## CuCl₂ (C2/c, No. 15)
r2SCAN+rVV10 results
ρ_calc: 3.66 g/cm³
cohesive energy E_c: 3.02 eV per atom
observed: CuCl2 (C2/m): density = 3.386 g/cm³ (anhydrous), cohesive energy = 192.4 kcal/mol (298 K)

## BaCN2 (I4/mcm)
r2SCAN+rVV10 results
ρ_calc: 4.59 g/cm³
energy above the convex hull of competing phases: -424 meV atom⁻¹
cohesive energy E_c: 5.87 eV per atom
observed: BaCN2 (orthorhombic, Pn21a or Pnma): density = 3.11 g/cm³ (single crystal, X-ray density, X-ray diffraction)

## SiAs2 (P3m1)
r2SCAN+rVV10 results
ρ_calc: 4.42 g/cm³
energy above the convex hull of competing phases: 111 meV atom⁻¹
cohesive energy E_c: 3.64 eV per atom
density of states at the Fermi level: 0.14 per eV per atom
observed: SiAs2 (Pbam): density = 4.3 g/cm³

## CeYBi (I4/mmm)
PBE results
ρ_calc: 8.31 g/cm³
energy above the convex hull of competing phases: -43 meV atom⁻¹
cohesive energy E_c: 4.36 eV per atom
density of states at the Fermi level: 1.61 per eV per atom

## Ca₄EuO₅ (I4/m, No. 87)
r2SCAN results
ρ_calc: 4.54 g/cm³
energy above the convex hull of competing phases: 33 meV atom⁻¹
cohesive energy E_c: 5.62 eV per atom
density of states at the Fermi level: 0.16 per eV per atom

## Cs₄Li₂RuP₄ (P-42m, No. 111)
r2SCAN results
ρ_calc: 3.74 g/cm³
energy above the convex hull of competing phases: 134 meV atom⁻¹
cohesive energy E_c: 2.83 eV per atom

## MnVF₈ (C2/m, No. 12)
r2SCAN+U+rVV10 results
ρ_calc: 3.64 g/cm³
energy above the convex hull of competing phases: 125 meV atom⁻¹

## K3AlC6 (Pm-3m)
r2SCAN results
ρ_calc: 1.98 g/cm³
cohesive energy E_c: 4.93 eV per atom

## La2CF (R-3m)
PBEsol results
ρ_calc: 6.78 g/cm³
density of states at the Fermi level: 0.37 per eV per atom

## MnF3 (C2/m)
PBE+U results
ρ_calc: 3.53 g/cm³
observed: MnF3 (triclinic, distorted rhombohedral, P-1): density = 3.66 g/cm³ (powder, X-ray diffraction)

## chalcopyrite AgInS2 (I-42d)
r2SCAN results
ρ_calc: 4.83 g/cm³
energy above the convex hull of competing phases: -32 meV atom⁻¹
observed: density = 4.97 g/cm³ (chalcopyrite)

## Ta3Re2C3 (I4/mmm)
PBE results
ρ_calc: 16.15 g/cm³
energy above the convex hull of competing phases: -46 meV atom⁻¹
cohesive energy E_c: 8.45 eV per atom
density of states at the Fermi level: 0.23 per eV per atom

## Li₃MnFe₄O₈ (P1, No. 1)
r2SCAN+U results
ρ_calc: 3.84 g/cm³
energy above the convex hull of competing phases: 43 meV atom⁻¹

## Ti₃Pd₅ (P4/mmm, No. 123)
r2SCAN results
ρ_calc: 9.13 g/cm³
energy above the convex hull of competing phases: -3 meV atom⁻¹
cohesive energy E_c: 4.95 eV per atom
density of states at the Fermi level: 0.57 per eV per atom

## RhBr3 (C2/m)
r2SCAN+rVV10 results
ρ_calc: 5.50 g/cm³
energy above the convex hull of competing phases: -563 meV atom⁻¹
cohesive energy E_c: 3.13 eV per atom
observed: density = 5.56 g/cm³ (monoclinic)

## Cr₂TaNbO₈ (Imm2, No. 44)
r2SCAN results
ρ_calc: 6.44 g/cm³
energy above the convex hull of competing phases: 4 meV atom⁻¹
cohesive energy E_c: 6.44 eV per atom

## SnPSeS₂ (Pc, No. 7)
r2SCAN+rVV10 results
ρ_calc: 4.00 g/cm³
energy above the convex hull of competing phases: 4 meV atom⁻¹
cohesive energy E_c: 3.56 eV per atom

## Li2AlGaTe4 (I-4)
PBEsol results
ρ_calc: 4.377 g/cm³
average nearest-neighbour interatomic distance: 2.651 Å
cell length a: 6.331 Å
c lattice constant: 11.76 Å
mean separation ⟨d⟩ between gallium and its 4 closest neighbors: 2.625 Å
mean separation ⟨d⟩ between aluminum and its 4 closest neighbors: 2.623 Å

## Hg₂Ge₂O₅ (C2, No. 5)
r2SCAN results
ρ_calc: 6.66 g/cm³
energy above the convex hull of competing phases: 56 meV atom⁻¹
cohesive energy E_c: 3.80 eV per atom

## Rb₂HgVCl₆ (P-3m1, No. 164)
r2SCAN+U results
ρ_calc: 3.70 g/cm³
energy above the convex hull of competing phases: 53 meV atom⁻¹

## TiBe2Si (R-3m)
r2SCAN results
ρ_calc: 3.47 g/cm³
cohesive energy E_c: 4.52 eV per atom
density of states at the Fermi level: 0.30 per eV per atom

## Bi2Ge2Se5 (P-3m1)
r2SCAN+D4 results
ρ_calc: 6.69 g/cm³
energy above the convex hull of competing phases: 45 meV atom⁻¹

## ThMnAsN (P4/nmm, No. 129)
r2SCAN+rVV10 results
ρ_calc: 8.34 g/cm³
energy above the convex hull of competing phases: -158 meV atom⁻¹
cohesive energy E_c: 5.87 eV per atom

## Li₂ZnGa (F-43m, No. 216)
r2SCAN results
ρ_calc: 4.35 g/cm³
cohesive energy E_c: 2.20 eV per atom
density of states at the Fermi level: 0.22 per eV per atom

## LiCa₃SiCl₃ (Pm-3m, No. 221)
r2SCAN+rVV10 results
ρ_calc: 2.25 g/cm³
energy above the convex hull of competing phases: 68 meV atom⁻¹
cohesive energy E_c: 3.85 eV per atom

## SrPtSi (P63/mmc)
r2SCAN results
ρ_calc: 7.39 g/cm³
energy above the convex hull of competing phases: 129 meV atom⁻¹
cohesive energy E_c: 5.01 eV per atom
density of states at the Fermi level: 0.74 per eV per atom

## LiIr₃ (P6₃/mmc, No. 194)
r2SCAN results
ρ_calc: 17.42 g/cm³
energy above the convex hull of competing phases: 181 meV atom⁻¹
cohesive energy E_c: 5.75 eV per atom
density of states at the Fermi level: 0.84 per eV per atom

## LiMnF4 (P21/c)
PBE results
ρ_calc: 3.31 g/cm³
energy above the convex hull of competing phases: -6 meV atom⁻¹
cohesive energy E_c: 4.32 eV per atom

## ordered MnSe₀.₂₅S₀.₇₅ (P-43m, No. 215)
r2SCAN results
ρ_calc: 3.71 g/cm³
energy above the convex hull of competing phases: 4 meV atom⁻¹
cohesive energy E_c: 4.11 eV per atom

## SrSnF₆ (R-3, No. 148)
r2SCAN results
ρ_calc: 3.34 g/cm³
cohesive energy E_c: 4.61 eV per atom

## Cr₂Os (Fd-3m, No. 227)
PBE results
ρ_calc: 13.18 g/cm³
energy above the convex hull of competing phases: 22 meV atom⁻¹
cohesive energy E_c: 5.53 eV per atom
density of states at the Fermi level: 0.79 per eV per atom

## Sc₄Se₄S (I4/m, No. 87)
r2SCAN results
ρ_calc: 4.52 g/cm³
energy above the convex hull of competing phases: 25 meV atom⁻¹
cohesive energy E_c: 5.22 eV per atom
density of states at the Fermi level: 0.46 per eV per atom